Compound & Symmetry & Functional & E_f [eV/atom] \\
\hline
BeSb₂ & C2/c, #15 & r²SCAN+rVV10 & 0.01 \\
As₄SSc₄Zn & R3m, #160 & PET-OMAD-S (machine-learned potential) & -0.80 \\
La4CBi2 & P21/m & r²SCAN+rVV10 & -0.80 \\
AlCrSe3 & Pnma & r²SCAN & -0.95 \\
stannite-type CdCu₂Se₄Sn & - & AM05 & -0.34 \\
Bi₂Se₅Si & R-3m, #166 & r²SCAN+rVV10 & -0.21 \\
AuInPd₂Sc₄ & R-3m, #166 & r²SCAN & -0.79 \\
As₄Ni₄TiZr₂ & Pm, #6 & r²SCAN & -0.82 \\
CrTe₈Ti₄ & C2/m, #12 & r²SCAN+rVV10 & -0.79 \\
Cl₄CsCu₂Tl & I222, #23 & r²SCAN+SOC & -1.13 \\
LaN₃W & P4mm, #99 & r²SCAN & -1.20 \\
ordered PbS₀.₅Se₀.₅ & R-3m, #166 & PET-OMAD-S (machine-learned potential) & -0.54 \\